Within r2SCAN, Zn3Al2SeS5 [R3] (at 600 K) is found to have a median mean free path of heat-carrying phonons of 91 nm, a v_median of heat-carrying phonons of 2.7 km s⁻¹ and a median phonon lifetime (heat-carrying modes) of 30 ps. KCr3Se3 [P63/m] (at 600 K) was studied in r2SCAN, where its median mean free path of heat-carrying phonons equals 5.4 nm, its v_median of heat-carrying phonons equals 1.7 km s⁻¹ and its median phonon lifetime (heat-carrying modes) equals 2.6 ps. MnSbSe4 [C2/m] (at 300 K) was studied in r2SCAN+rVV10, where its median mean free path of heat-carrying phonons equals 44 nm, its v_median of heat-carrying phonons equals 2.2 km s⁻¹ and its median phonon lifetime (heat-carrying modes) equals 17 ps. Within r2SCAN, LiCaMgSiN3 [C2/m] (at 600 K) is found to have a median mean free path of heat-carrying phonons of 3.8 nm, a v_median of heat-carrying phonons of 4.3 km s⁻¹ and a median phonon lifetime (heat-carrying modes) of 0.89 ps. Within r2SCAN, Ba3WO6 (tribarium tungstate) [R-3] (at 300 K) is found to have a median mean free path of heat-carrying phonons of 44 nm, a v_median of heat-carrying phonons of 2.0 km s⁻¹ and a median phonon lifetime (heat-carrying modes) of 19 ps. YMgInS4 [Imma] (at 600 K) was studied in r2SCAN, where its median mean free path of heat-carrying phonons equals 62 nm, its v_median of heat-carrying phonons equals 2.9 km s⁻¹ and its median phonon lifetime (heat-carrying modes) equals 18 ps. Within r2SCAN, PbZnF6 [R-3] (at 300 K) is found to have a median mean free path of heat-carrying phonons of 16 nm, a v_median of heat-carrying phonons of 2.5 km s⁻¹ and a median phonon lifetime (heat-carrying modes) of 7.0 ps. Within r2SCAN+rVV10, AgAlTeS [Cc] (at 300 K) is found to have a median mean free path of heat-carrying phonons of 19 nm, a v_median of heat-carrying phonons of 1.7 km s⁻¹ and a median phonon lifetime (heat-carrying modes) of 12 ps. MgAl2Te4 [I-42m] (at 600 K) was studied in r2SCAN+rVV10, where its median mean free path of heat-carrying phonons equals 23 nm, its v_median of heat-carrying phonons equals 1.8 km s⁻¹ and its median phonon lifetime (heat-carrying modes) equals 12 ps. Within r2SCAN, ZnBe2Se3 [Cc] (at 300 K) is found to have a median mean free path of heat-carrying phonons of 200 nm, a v_median of heat-carrying phonons of 2.8 km s⁻¹ and a median phonon lifetime (heat-carrying modes) of 69 ps. Zn2Ni3O8 [C2/m] (at 600 K) was studied in r2SCAN+U, where its median mean free path of heat-carrying phonons equals 35 nm, its v_median of heat-carrying phonons equals 3.9 km s⁻¹ and its median phonon lifetime (heat-carrying modes) equals 8.2 ps. CoSF [P2/m] (at 300 K) was studied in r2SCAN, where its median mean free path of heat-carrying phonons equals 17 nm, its v_median of heat-carrying phonons equals 3.2 km s⁻¹ and its median phonon lifetime (heat-carrying modes) equals 5.8 ps. NiPt2O6 [P-31m] (at 600 K) was studied in r2SCAN+U, where its median mean free path of heat-carrying phonons equals 24 nm, its v_median of heat-carrying phonons equals 2.4 km s⁻¹ and its median phonon lifetime (heat-carrying modes) equals 9.5 ps. Within r2SCAN+rVV10, K2LiInBi2 [Ibam] (at 300 K) is found to have a median mean free path of heat-carrying phonons of 28 nm, a v_median of heat-carrying phonons of 1.3 km s⁻¹ and a median phonon lifetime (heat-carrying modes) of 18 ps. Ruddlesden-Popper K3Ni2F7 (at 300 K) was studied in r2SCAN+U, where its median mean free path of heat-carrying phonons equals 11 nm, its v_median of heat-carrying phonons equals 2.7 km s⁻¹ and its median phonon lifetime (heat-carrying modes) equals 3.3 ps. Within r2SCAN, TbMoB4 [Pbam] (at 600 K) is found to have a median mean free path of heat-carrying phonons of 87 nm, a v_median of heat-carrying phonons of 4.3 km s⁻¹ and a median phonon lifetime (heat-carrying modes) of 19 ps.